Calculated properties

Within r²SCAN+rVV10, the rubidium silver lead chloride Rb2AgPbCl6 [P2_1/c] is found to have a cell volume of 578.6 Å³, a number of formula units Z of 2 and a volume per atom of 28.93 Å³.